First-principles data

potassium tetrafluoroaurate (I4/mcm)
functional: r²SCAN
electron Frohlich coupling: 9.26
mean longitudinal polar phonon: 28 meV

Ca7H12Cl2 (P-6)
functional: r²SCAN
electron Frohlich coupling: 4.75
mean longitudinal polar phonon: 95 meV

Sr2In2O5 (C2/m)
functional: r²SCAN
electron Frohlich coupling: 1.44
electron polaron binding: 89 meV
electron polaron mass: 0.38 m_e
mean longitudinal polar phonon: 61 meV

Ba2H3Br (P-3m1)
functional: r²SCAN
electron Frohlich coupling: 1.82
electron polaron binding: 130 meV
electron polaron mass: 0.79 m_e
hole Frohlich coupling: 1.88
hole polaron binding: 128 meV
hole polaron mass: 0.76 m_e